DFT results

r²SCAN run on In3GaAsPSb2 (space group Cm) finished: unit-cell volume = 471.0 Å³, number of formula units Z = 2
MACE-MPA-0 (machine-learned potential) run on vacancy-ordered double perovskite cesium tin(IV) chloride finished: cell volume V = 1246 Å³, number of atoms in the cell = 36, volume per atom = 34.62 Å³
r²SCAN+rVV10 run on ScGaS3 (space group R3m) finished: unit cell volume (hexagonal axes) = 316.9 Å³, number of formula units Z = 3, volume per atom = 21.13 Å³
r²SCAN run on Mn6SiGe2 (space group P-62m) finished: unit cell volume = 123.7 Å³, number of formula units Z = 1